At the r2SCAN level, the (001) surface of infinite-layer SrCuO2 (space group P4/mmm) (ending in half a plane of CuO2 over Sr) shows an E<sub>surf</sub> of 1.3 J/m2.
According to r2SCAN, a (101)-oriented surface of α-cristobalite AlPO<sub>4</sub> has an E<sub>surf</sub> of 1.1 J/m2.
At the r2SCAN level, the (0001) surface of Nd3BeAlS7 (space group P63) shows an E<sub>surf</sub> of 0.6 J/m2.
At the r2SCAN level, a (110)-oriented surface of Ag<sub>2</sub>BeSnS<sub>4</sub> (space group I-42m) (top layer half a layer of Ag, then S) shows an E<sub>surf</sub> of 0.4 J/m2.
According to r2SCAN, a (112)-oriented surface of Ni<sub>4</sub>Pd<sub>2</sub>In<sub>2</sub>N (space group P4/mmm) (spin polarization neglected) has an E<sub>surf</sub> of 1.4 J/m2.
According to r2SCAN, a (100)-oriented surface of Pb<sub>2</sub>ZrTiO<sub>6</sub> (space group I4mm) has an E<sub>surf</sub> of 1.0 J/m2.
According to HSE06, the (110) surface of CdSn4Te5 (space group I4) (20.9 Å film) (remark: doubtful: it includes the strain energy of another functional's geometry) has an E<sub>surf</sub> of 0.2 J/m2.
According to r2SCAN, a (001)-oriented surface of TlScZr<sub>3</sub>Ti<sub>4</sub>O<sub>16</sub> (space group P1) (remark: may be polar) has an E<sub>surf</sub> of 0.2 J/m2.
At the r2SCAN level, a (11-1)-oriented surface of Nd<sub>4</sub>Zn<sub>12</sub>PbSnGe<sub>4</sub> (space group Pm) shows an E<sub>surf</sub> of 1.0 J/m2.
At the r2SCAN+rVV10 level, a (110)-oriented surface of Sb(N<sub>3</sub>)Cl<sub>4</sub> (space group P2<sub>1</sub>/c) shows an E<sub>surf</sub> of 0.1 J/m2.
At the r2SCAN level, a (100)-oriented surface of FeTaO<sub>4</sub> (space group I4<sub>1</sub>md) shows an E<sub>surf</sub> of 0.8 J/m2.
According to r2SCAN, a (001)-oriented surface of GdCr<sub>2</sub>SbO<sub>6</sub> (space group Pc) has an E<sub>surf</sub> of 1.1 J/m2.
According to r2SCAN, a (001)-oriented surface of Co<sub>5</sub>Ga<sub>6</sub> (space group Immm) (top layer Co, then CoGa<sub>2</sub>) has an E<sub>surf</sub> of 1.5 J/m2.
At the PBEsol level, a (105)-oriented surface of Sc<sub>7</sub>Al<sub>3</sub> (space group Immm) shows an E<sub>surf</sub> of 1.4 J/m2.
According to r2SCAN, a (110)-oriented surface of Ga<sub>2</sub>Ge<sub>2</sub>Se (space group I4<sub>1</sub>/amd) has an E<sub>surf</sub> of 0.8 J/m2.
According to r2SCAN, a (100)-oriented surface of CoNiGe<sub>4</sub> (space group P4/mmm) (spin polarization neglected) has an E<sub>surf</sub> of 1.1 J/m2.
At the r2SCAN+rVV10 level, a (101)-oriented surface of Nb<sub>5</sub>Cr<sub>4</sub>Fe (space group P4/mmm) (6.0 Å thick layer) shows an E<sub>surf</sub> of 2.8 J/m2.
At the r2SCAN level, a (01-12)-oriented surface of ZrNb<sub>3</sub>Mn<sub>6</sub>Fe<sub>2</sub> (space group P3m1) shows an E<sub>surf</sub> of 2.4 J/m2.
According to LDA, a (111)-oriented surface of L12 PtCu<sub>3</sub> (8.5 Å thick layer) (remark: doubtful: it includes the strain energy of another functional's geometry) has an E<sub>surf</sub> of 1.9 J/m2.
At the PET-OMat-S (machine-learned potential) level, a (010)-oriented surface of PtCu<sub>2</sub>Al (space group C2/m) (4.2 Å thick layer) shows an E<sub>surf</sub> of 1.8 J/m2.
At the r2SCAN level, the (111) surface of Mg3GeN (space group Pm-3m) (ending in half a plane of N over Mg3Ge) shows an E<sub>surf</sub> of 1.1 J/m2.
According to r2SCAN+rVV10, a (100)-oriented surface of In<sub>2</sub>Ga<sub>3</sub>AlAs<sub>6</sub> (space group P1) has an E<sub>surf</sub> of 0.7 J/m2.
At the r2SCAN+rVV10 level, a (11-20)-oriented surface of corundum-type Ti<sub>2</sub>O<sub>3</sub> (space group R-3c) shows an E<sub>surf</sub> of 1.7 J/m2.
At the rMS-RPBEl level, a (001)-oriented surface of IrSb<sub>2</sub> (space group P2<sub>1</sub>/c) (12.2 Å thick layer) (remark: doubtful: it includes the strain energy of another functional's geometry) shows an E<sub>surf</sub> of 1.0 J/m2.
According to vdW-DF-cx, a (001)-oriented surface of Mg<sub>3</sub>WN<sub>3</sub> (space group Cmcm) (11.1 Å thick layer) (remark: doubtful: it includes the strain energy of another functional's geometry) has an E<sub>surf</sub> of 1.4 J/m2.
According to r2SCAN, the (10-1) surface of ScTi5N6 (space group C2/m) has an E<sub>surf</sub> of 1.5 J/m2.
According to r2SCAN+rVV10, a (021)-oriented surface of (NO)(B<sub>2</sub>F<sub>7</sub>) (space group P2<sub>1</sub>) has an E<sub>surf</sub> of 0.2 J/m2.
At the r2SCAN level, a (100)-oriented surface of Fe<sub>8</sub>Co<sub>7</sub>Cu (space group Pm-3m) shows an E<sub>surf</sub> of 2.7 J/m2.
At the r2SCAN level, a (100)-oriented surface of In<sub>3</sub>B<sub>2</sub>PAs<sub>4</sub> (space group Imm2) (5.7 Å thick layer) shows an E<sub>surf</sub> of 0.6 J/m2.
According to r2SCAN, a (100)-oriented surface of AgAlGeTe<sub>4</sub> (space group I-4) has an E<sub>surf</sub> of 0.4 J/m2.
At the r2SCAN level, the (10-10) surface of ErRhSn (space group P-62m) (ending in Er over Rh) shows an E<sub>surf</sub> of 1.4 J/m2.
According to PBEsol, the (11-20) surface of GeSi6C (space group R3m) (9.2 Å film) has an E<sub>surf</sub> of 1.3 J/m2.